DFT results

Compound & Symmetry & Case & Theory & Remark & Result \\
\hline
BaAg$_{2}$SnS$_{2}$Se$_{2}$ & C2 & +1% biaxial strain in the (001) plane & TM & - & volume 26.2 Å3/atom \\
Mg$_{2}$ZnN$_{2}$ & I4/mmm & p-type transport & r2SCAN + spin-orbit coupling & The undoped crystal's own electrons and holes change the coefficient by 10 μV/K or more up to 10¹⁸ per cm³ at 600 K and up to 10¹⁹ at 900 K, and the second set's often at heavier doping and lower temperature too. Those values, of which some even have their sign reversed, hang on the gap, and on giving electrons and holes the same relaxation time. r2SCAN usually makes a gap too narrow. HSE06 gives these bands a gap of 1.33 eV & maximum PF/τ at 300 K 37 ×10¹⁰ W/(m K² s); maximum PF/τ at 600 K 86 ×10¹⁰ W/(m K² s); maximum PF/τ at 900 K 120 ×10¹⁰ W/(m K² s) \\